First-principles data

1. Ru2TiGa (space group P4/mmm): r2SCAN reflectance at a wavelength of 450 nm 57 %, reflectance at a wavelength of 550 nm 54 %, reflectance at a wavelength of 633 nm 50 %, reflectance at a wavelength of 650 nm 49 %
2. MgCd3Te4 (space group P-43m), Cd vacancy: r2SCAN+rVV10 with HSE06 band edges (remark: further charges may be stable) ZPL position for electron capture by a center of charge -1 1.10 eV, Franck-Condon shift dFC for capture of an electron by a center of charge -1 0.44 eV, average phonon energy for electron capture in charge state -1 14 meV, lower bound on the electron–phonon coupling strength (Huang–Rhys S) for electron capture at defect charge -1 30.2, classical NMP barrier (e⁻ capture, initial charge state -1) 0.25 eV, emission peak energy for radiative electron capture in charge state -1 0.67 eV
3. FePSe (space group #14), [001] axis strained uniaxially by -0.75%: PBEsol volume 14.1 Å^3/atom
4. Pm-3m RuAl(110) on Fdd2 Ag2O3(010): r2SCAN+rVV10 with HSE06 band edges (remark: this method failed a lab check: a barrier's change between two metals on one substrate) Schottky barrier to the conduction band 0.26 eV, Schottky barrier to the valence band 1.44 eV
5. RuScNaH6 (space group #216): SevenNet-0 (machine-learned potential) heat of formation -0.54 eV per atom
6. SnCaTeO6 (space group #149), uniaxially strained by +3% along [1-100], zero transverse strain: HSE06 CBM effective mass 0.40 m_0
7. Cd5TiSc4 (space group #123), under biaxial strain of +0.5% in the (110) plane: PBEsol (110) out-of-plane strain -0.300 %
8. amorphous Fe8CoB: r2SCAN (remark: a learned potential made the glass) harmonic specific heat at 500 K 0.462 kJ/(kg K), harmonic specific heat at 600 K 0.468 kJ/(kg K)
9. Pb2CaI6 (space group #12): HISS calculated energy band gap 3.50 eV
10. Zn9Rh2La3 (space group #71): r2SCAN interband contribution to ε2 at 0.5 eV 111, interband contribution to ε2 at 0.75 eV 70, interband contribution to ε2 at 1 eV 46, interband contribution to ε2 at 1.25 eV 33, interband contribution to ε2 at 1.5 eV 25, interband contribution to ε2 at 2 eV 15
11. amorphous Co-Ta-B (19 at.% Ta and 12 at.% B, balance Co): r2SCAN (remark: a learned potential made the glass) material density 11.051 g/cm³, average coordination number Z 12.115, bond length averaged over all bonds 2.536 Å, formation energy 0.003 eV per atom
12. Ti2MnCo3 (space group Cmmm): r2SCAN + spin-orbit coupling magnetocrystalline anisotropy K 0.33 MJ/m³, magnetocrystalline energy 0.039 meV per magnetic atom, anisotropy field 0.92 T, hardness parameter κ 0.71, theoretical limit of the magnetic energy product (BH)_max 161 kJ/m³, net spin magnetization 0.90 T
13. Ag5TeSe6 (space group C2/m): r2SCAN volume 21.8 Å^3/atom
14. Bi2PbSe4 (space group #166): perturbation theory (r2SCAN) high-frequency dielectric constant ε∞ used in the AMSET calculation 16.0
15. half-Heusler SnCuMg: r2SCAN bulk elastic modulus 73 GPa
16. Ga4Mg (space group #139): r2SCAN unscreened intraband plasma energy 7.08 eV, lowest of the three principal unscreened plasma energies 4.98 eV, ħω of the lowest plasmon 13.67 eV, LSPR quality factor −ε′/ε″ (λ = 633 nm) 0.10, solar absorptivity of the opaque material 27 %, luminous transmittance T_lum for a 10 nm thin film 7 %
17. magnesium zirconium trioxide (MgZrO3) (space group #148): r2SCAN calculated lowest direct bandgap 5.12 eV
18. V3Sn(110) [Pm-3n] grown on ZnSe(110) [F-43m]: r2SCAN+rVV10 minimum atom–atom distance between film and substrate 2.42 Å, interface dipole Δ -0.272 eV
19. SnCd2SiAs4 (space group #82): r2SCAN+rVV10 elastic modulus c16 0.6 GPa
20. alpha-CoI2 (space group P-3m1): PBE spin moment per Co atom 1.23 μB
21. Ba3SiO (space group #74): PBEsol heat of formation -1.30 eV per atom
22. Ag2MgGeSe4 (space group #82): r2SCAN CBM effective mass 0.14 m_0
23. ScAuBaTe3 (space group #62): r2SCAN+rVV10 E(VB) − E(VB−1) 0.10 eV
24. amorphous Si24.9Al8.8Ba4.6O50N11.7: r2SCAN+rVV10 (remark: a learned potential made the glass) material density 3.09 g/cm³